First-principles data

With r²SCAN+rVV10 with HSE06 band edges, we obtain for cubic RuAl(100)/trirutile ZnSb2O6(100) (remark: this method failed a lab check: a barrier's change between two metals on one substrate) an electron barrier of -0.22 eV and a hole barrier of 3.03 eV.
With r²SCAN+rVV10 with HSE06 band edges, we obtain for Fm-3m Cu(100) on Pnma CaSnO3(010) (remark: this method failed a lab check: a barrier's change between two metals on one substrate) an electron barrier of 1.29 eV and a hole barrier of 2.92 eV.
With r²SCAN+rVV10 with HSE06 band edges, we obtain for cubic TiN(100)/rhombohedral CaMgC2O6(21-34) (remark: this method failed a lab check: a barrier's change between two metals on one substrate) an electron barrier of 1.70 eV and a hole barrier of 5.50 eV.
With r²SCAN+rVV10 with HSE06 band edges, we obtain for Pm-3m Ni3Si(110) on I-42d CuBS2(101) (remark: this method failed a lab check: a barrier's change between two metals on one substrate) an electron barrier of 1.82 eV and a hole barrier of 0.921 eV.
Calculations on hexagonal Cr2AlC(0001)/orthorhombic SrCaSi(001) with r²SCAN+rVV10 with HSE06 band edges (remark: this method failed a lab check: a barrier's change between two metals on one substrate) yield an electron barrier of 0.551 eV and a hole barrier of 0.291 eV.
With r²SCAN with HSE06 band edges, we obtain for VNi2 on BeTe(001) (remark: this method failed its lab check) an electron barrier of 2.29 eV and a hole barrier of 0.12 eV.
Calculations on P63/mmc V2GaC(0001) on P63/m Si3N4(10-10) with r²SCAN+rVV10 with HSE06 band edges (remark: this method failed a lab check: a barrier's change between two metals on one substrate) yield an electron barrier of 3.07 eV and a hole barrier of 2.72 eV.
With r²SCAN+rVV10 with HSE06 band edges, we obtain for rutile IrO2(110)/tetragonal ZnF2(100), lattice match 2 (remark: this method failed a lab check: a barrier's change between two metals on one substrate) an electron barrier of 1.29 eV and a hole barrier of 4.86 eV.
Calculations on Zr5Si3 on GaP(001) with r²SCAN with HSE06 band edges (remark: this method failed a lab check: a barrier's change between two contacts on one III–V crystal; this method failed a lab check: a barrier's change between two nitrides or other such compounds on Si or Ge) yield an electron barrier of 1.12 eV and a hole barrier of 1.12 eV.
With r²SCAN+rVV10 with HSE06 band edges, we obtain for the Os(0001)/orthorhombic perovskite-type LaInO3(001) interface an electron barrier of 1.55 eV.
With r²SCAN with HSE06 band edges, we obtain for the BaSi/Si(001) interface, with Sb segregation (remark: this method failed its lab check) an electron barrier of 0.43 eV and a hole barrier of 0.69 eV.
Calculations on Si→S substitution at the MoSi2(001)/Si(110) junction interface (impurity sheet density 1.59×10¹⁴ cm⁻²) with HSE06 hybrid DFT (remark: an idealized interface; the same calculation in r2SCAN failed its lab check) yield an electron barrier of 0.59 eV and a hole barrier of 0.56 eV.